{"formula": "amorphous 86.6SiO₂–7K₂O–6.4TiO₂ (mol%)", "xc": "r2SCAN with HSE06's shift", "remark": "a learned potential made the glass", "refractive index at a wavelength of 633 nm": 1.493}
{"formula": "non-crystalline Sn₀.₃₈Ga₀.₂₆In₀.₂Zn₀.₁₆O₁.₆₁", "xc": "r2SCAN with HSE06's shift", "remark": "a learned potential made the glass", "refractive index at a wavelength of 633 nm": 2.052}
{"formula": "amorphous In82Sn18 oxide", "xc": "r2SCAN with HSE06's shift", "remark": "a learned potential made the glass", "refractive index at a wavelength of 633 nm": 2.130}
{"formula": "non-crystalline Si–N (56 at.% Si and 44 at.% N, 2.440 g/cc)", "xc": "r2SCAN with HSE06's shift", "remark": "a learned potential made the glass; this method failed a lab check: refractive index", "refractive index at a wavelength of 633 nm": 2.700}
{"formula": "non-crystalline B-N-H (34 at.% N and 6 at.% H, balance B, 2.889 g/cc)", "xc": "r2SCAN with HSE06's shift", "remark": "a learned potential made the glass; this method failed a lab check: refractive index", "refractive index at a wavelength of 633 nm": 2.714}
{"formula": "non-crystalline Zn₀.₇₄Sn₀.₁₉Ga₀.₀₇O₁.₂₂₅", "xc": "r2SCAN with HSE06's shift", "remark": "a learned potential made the glass", "refractive index at a wavelength of 633 nm": 2.050}
{"formula": "non-crystalline Sn₀.₅₃Ga₀.₃₇In₀.₁O₁.₇₇", "xc": "r2SCAN with HSE06's shift", "remark": "a learned potential made the glass", "refractive index at a wavelength of 633 nm": 2.031}
{"formula": "non-crystalline Si–N (81 at.% Si and 19 at.% N, 2.563 g/cc)", "xc": "r2SCAN with HSE06's shift", "remark": "a learned potential made the glass; this method failed a lab check: refractive index", "refractive index at a wavelength of 633 nm": 3.918}
{"formula": "non-crystalline Zn₀.₅₅Sn₀.₃In₀.₁₅O₁.₃₈", "xc": "r2SCAN with HSE06's shift", "remark": "a learned potential made the glass", "refractive index at a wavelength of 633 nm": 2.075}
{"formula": "non-crystalline In₀.₄₃Ga₀.₃₉Sn₀.₁₈O₁.₅₉", "xc": "r2SCAN with HSE06's shift", "remark": "a learned potential made the glass", "refractive index at a wavelength of 633 nm": 2.034}
{"formula": "non-crystalline In₀.₅₄Ga₀.₄₆Ox", "xc": "r2SCAN with HSE06's shift", "remark": "a learned potential made the glass", "refractive index at a wavelength of 633 nm": 2.036}
{"formula": "non-crystalline Si–C (57 at.% Si and 43 at.% C, 2.589 g/cc)", "xc": "r2SCAN with HSE06's shift", "remark": "a learned potential made the glass; this method failed a lab check: refractive index", "refractive index at a wavelength of 633 nm": 3.430}